When triclinic Gd₂MgCrO₆ [P1̄, No. 2] is calculated with r2SCAN+U, the enthalpy of formation is -3.15 eV/atom. We ran HSE06 on cubic TiPdCuIn [F4̄3m, No. 216] and found that its enthalpy of formation is -0.47 eV/atom. When monoclinic Al₃AsS₃ [Cm, No. 8] is calculated with MACE-MPA-0 (machine-learned potential), the enthalpy of formation is -0.86 eV/atom. When cubic Pt₂CuAl [Fm3̄m, No. 225] is calculated with RPA@r2SCAN, the enthalpy of formation is -0.69 eV/atom. When Fe2VSe3 [P21/m] is calculated with r2SCAN+rVV10, the enthalpy of formation is -0.58 eV/atom. When tetragonal TiNbCo₂Cu [P4₂/mnm, No. 136] is calculated with HSE06 (remark: doubtful: it includes the strain energy of another functional's geometry), the enthalpy of formation is 0.09 eV/atom. We ran r2SCAN on monoclinic AlHfVO₆ [Pc, No. 7] and found that its enthalpy of formation is -3.11 eV/atom. We ran r2SCAN on Ga2HfO5 [Cmcm] and found that its enthalpy of formation is -2.64 eV/atom. We ran HSE06 on orthorhombic LuAgSe₂ [P2₁2₁2₁, No. 19] and found that its enthalpy of formation is -1.35 eV/atom. We ran HSE06 on hexagonal TaZnPd₆ [P6̄m2, No. 187] (remark: doubtful: it includes the strain energy of another functional's geometry) and found that its enthalpy of formation is -0.56 eV/atom. We ran r2SCAN on InF3 [R-3c] and found that its enthalpy of formation is -2.81 eV/atom. As measured, InF3 (R-3c) has a formation enthalpy of -1189.9 kJ/mol (298 K). When tetragonal HfInGa₂ [P4̄m2, No. 115] is calculated with r2SCAN, the enthalpy of formation is -0.34 eV/atom. We ran r2SCAN+rVV10 on trigonal Sb₄AsTe₇ [P3̄m1, No. 164] and found that its enthalpy of formation is -0.06 eV/atom. When monoclinic C₁₈H₁₄ClF₃O₂ [P2₁, No. 4] is calculated with r2SCAN+rVV10, the enthalpy of formation is -0.30 eV/atom. We ran r2SCAN on cubic Y₃ZrO [Pm3̄m, No. 221] and found that its enthalpy of formation is -1.14 eV/atom. We ran r2SCAN on monoclinic Cu₂O(SeO₃) and found that its enthalpy of formation is -0.79 eV/atom. When tetragonal ScRhSnAl₄ [P4/mmm, No. 123] is calculated with MS0, the enthalpy of formation is -0.61 eV/atom. When trigonal KHgCdF₆ [P312, No. 149] is calculated with r2SCAN, the enthalpy of formation is -2.02 eV/atom. When monoclinic Rb₃Nb₂AsSe₁₁ [Cc, No. 9] is calculated with PBE, the enthalpy of formation is -0.75 eV/atom. When tetragonal MgLuCu₂ [P4/mmm, No. 123] is calculated with PBEsol, the enthalpy of formation is -0.14 eV/atom. We ran r2SCAN+rVV10 on monoclinic ordered In₀.₅Al₀.₅Se [Cm, No. 8] and found that its enthalpy of formation is -0.77 eV/atom. We ran r2SCAN on cubic PtAgZn₂ [Fm3̄m, No. 225] and found that its enthalpy of formation is -0.35 eV/atom. We ran r2SCAN+rVV10 on rhombohedral AuSnAsTe [R3m, No. 160] and found that its enthalpy of formation is -0.01 eV/atom. When orthorhombic Ba₄AgAuO₆ [Cmcm, No. 63] is calculated with r2SCAN, the enthalpy of formation is -2.09 eV/atom. When tetragonal ordered Hf₁.₅Ti₀.₅Rh [P4mm, No. 99] is calculated with LDA, the enthalpy of formation is -0.62 eV/atom. When tetragonal CaAuZn₂Ge [I4mm, No. 107] is calculated with WC, the enthalpy of formation is -0.48 eV/atom. When cubic Cs₂LiCeF₆ [Fm3̄m, No. 225] is calculated with r2SCAN+U, the enthalpy of formation is -3.56 eV/atom. When SnSiO4 [Cmmm] is calculated with LDA, the enthalpy of formation is -2.48 eV/atom. We ran LDA on monoclinic BiSbS₃ [C2/m, No. 12] (remark: doubtful: it includes the strain energy of another functional's geometry) and found that its enthalpy of formation is 0.04 eV/atom. When monoclinic KEuPdO₃ [C2/m, No. 12] is calculated with r2SCAN, the enthalpy of formation is -1.94 eV/atom. When orthorhombic La₃ZnCdSn₂ [Imm2, No. 44] is calculated with PBEsol, the enthalpy of formation is -0.61 eV/atom. We ran r2SCAN on rhombohedral Sc₈CrCo₁₅ [R3̄m, No. 166] (spin polarisation off) and found that its enthalpy of formation is -0.10 eV/atom.